Calculated properties

formula  symmetry  case  functional  relative weight of four-phonon processes in the scattering of heat-conducting phonons at room temperature (r2SCAN+U Boltzmann transport) [%]  MFP above which phonons contribute half of κ_L at room temperature from the Boltzmann transport equation with r²SCAN+U [nm]
Gd7Mo7O30  R-3, #148  temperature: 300  r2SCAN+U  13.1  11.8